Task: estimate the r2SCAN meta-GGA result for CaNi2Pt (R-3m).
Answer: volume per atom 15.6 Å^3/atom

Task: estimate the r²SCAN+rVV10 result for Li3CuO3 (P42/mnm).
Answer: formation enthalpy -1.65 eV per atom